Computed values

r2SCAN predicts that Hf2CaN3 (space group Immm) has a DOS at the Fermi level (SOC included) of 0.33 per eV per atom and a cohesive energy per atom with spin-orbit coupling (SOC) of 6.41 eV/atom.
r2SCAN predicts that InAu2Tb2 (space group P4/mbm) has a DOS at the Fermi level (SOC included) of 0.65 per eV per atom.
r2SCAN predicts that PdOsLu2 (space group P4/mmm) has a DOS at the Fermi level (SOC included) of 0.24 per eV per atom.
r2SCAN predicts that Au2CuRhBa6 (space group R3) has a DOS at the Fermi level (SOC included) of 0.53 per eV per atom.
r2SCAN gives PdPtAgSn (space group F-43m) a DOS at the Fermi level (SOC included) of 0.38 per eV per atom.
r2SCAN predicts that AuCa3Si3 (space group C2/m) has a DOS at the Fermi level (SOC included) of 0.22 per eV per atom.
r2SCAN predicts that AlAuTm (space group Pnma) has a DOS at the Fermi level (SOC included) of 0.49 per eV per atom.
r2SCAN predicts that Zn2Pt5Mg (space group I4/mmm) has a DOS at the Fermi level (SOC included) of 0.42 per eV per atom and a cohesive energy per atom with spin-orbit coupling (SOC) of 4.37 eV/atom.
r2SCAN+rVV10 gives Y8GeSb4Se3 (space group R-3m) a DOS at the Fermi level (SOC included) of 0.24 per eV per atom.
r2SCAN gives AuMg4Sc5 (space group P4/mmm) a DOS at the Fermi level (SOC included) of 0.74 per eV per atom.
r2SCAN gives Mg5ZrAu6 (space group Immm) a DOS at the Fermi level (SOC included) of 0.35 per eV per atom.
r2SCAN gives CaCuAu4 (space group C2/m) a DOS at the Fermi level (SOC included) of 0.26 per eV per atom.
r2SCAN gives Al4AuNi5 (space group P4/mmm) a DOS at the Fermi level (SOC included) of 0.45 per eV per atom.
r2SCAN gives Au2PtCa3 (space group Cmmm) a DOS at the Fermi level (SOC included) of 0.53 per eV per atom.
r2SCAN gives Au4Ag4Pd3 (space group Immm) a DOS at the Fermi level (SOC included) of 0.29 per eV per atom.
r2SCAN gives Ir4CaAs12 (space group Im-3) a DOS at the Fermi level (SOC included) of 0.28 per eV per atom.
r2SCAN predicts that Rh2VTa (space group P4/mmm) has a DOS at the Fermi level (SOC included) of 0.53 per eV per atom and a cohesive energy per atom with spin-orbit coupling (SOC) of 6.13 eV/atom.
r2SCAN+rVV10 predicts that Y5SbSe5 (space group C2/m) has a DOS at the Fermi level (SOC included) of 0.30 per eV per atom.
r2SCAN predicts that Cd3Au2Cs2 (space group C2/m) has a DOS at the Fermi level (SOC included) of 0.33 per eV per atom.
r2SCAN predicts that GaIrRuGe (space group F-43m) has a DOS at the Fermi level (SOC included) of 0.12 per eV per atom.
r2SCAN predicts that HfZrAuZn (space group Amm2) has a DOS at the Fermi level (SOC included) of 0.83 per eV per atom.
r2SCAN gives Au3Pd6Mn (space group Pbam) a DOS at the Fermi level (SOC included) of 0.54 per eV per atom.
r2SCAN predicts that Tm2ReB6 (space group Pbam) has a DOS at the Fermi level (SOC included) of 0.18 per eV per atom.
r2SCAN gives RhAu2Sn4 (space group C2/m) a DOS at the Fermi level (SOC included) of 0.36 per eV per atom.
r2SCAN+rVV10 predicts that In2Cs3I5Br2 (space group I4/mmm) has a DOS at the Fermi level (SOC included) of 0.16 per eV per atom.
r2SCAN predicts that Au7Ag2Pd2 (space group Immm) has a DOS at the Fermi level (SOC included) of 0.32 per eV per atom.
r2SCAN+rVV10 predicts that PaYNa2Se4 (space group P2/m) has a DOS at the Fermi level (SOC included) of 0.32 per eV per atom.
r2SCAN predicts that FeW5Ta6 (space group Immm) has a DOS at the Fermi level (SOC included) of 0.50 per eV per atom and a cohesive energy per atom with spin-orbit coupling (SOC) of 7.37 eV/atom.
r2SCAN+rVV10 predicts that MgCa11Sb9 (space group Iba2) has a DOS at the Fermi level (SOC included) of 0.21 per eV per atom.
r2SCAN predicts that Zn2Pt9Cr (space group P4/mmm) has a DOS at the Fermi level (SOC included) of 0.91 per eV per atom and a cohesive energy per atom with spin-orbit coupling (SOC) of 4.74 eV/atom.
r2SCAN+rVV10 predicts that InBa2GeTe5 (space group Cmc2_1) has a DOS at the Fermi level (SOC included) of 0.35 per eV per atom.
r2SCAN predicts that Sn4AuNi3Y2 (space group P-4m2) has a DOS at the Fermi level (SOC included) of 0.42 per eV per atom.